Calculated properties

formula, space group, theory, remark, result
Li3AuTl2, P4/mmm, r²SCAN, -, volume of the conventional unit cell 110.8 Å³; number of formula units Z 1
VZr, "Cmmm, no. 65", vdW-DF-cx, not the ground state, volume of the conventional unit cell 70.11 Å³; number of atoms in the cell 4
BaV12S16, Cm, r²SCAN, -, unit cell volume (Z = 2) 1047 Å³
CsAsO2, "Pbcm, no. 57", r2SCAN+rVV10, -, conventional cell volume 343.2 Å³; number of formula units Z 4
LaPt3Al2, P6/mmm, HSE12s, -, conventional cell volume 108.1 Å³; number of formula units Z 1
HfZrCoAs, P21/m, r²SCAN, -, unit cell volume 138.5 Å³; number of formula units Z 2
Cr6TiGe6, "P6/mmm, no. 191", SOGGA, -, unit cell volume (Z = 1) 171.8 Å³
SnSi2S6, "C2/c, no. 15", r²SCAN, -, cell volume 864.7 Å³; number of atoms in the cell 36
Hf3PbBa2O9, "P4/mmm, no. 123", PET-OMat-S (machine-learned potential), -, cell volume V (15 atoms) 220.0 Å³
Ag3Mg5Sb, "P63/mcm, no. 193", r²SCAN, -, cell volume V 365.9 Å³; number of formula units Z 2
russellite WBi2O6, -, LDA, -, cell volume (Z = 4) 469.4 Å³
TiSnS4, P-3m1, PET-OMat-S+D3(BJ) (machine-learned potential), -, cell volume V (Z = 1) 123.1 Å³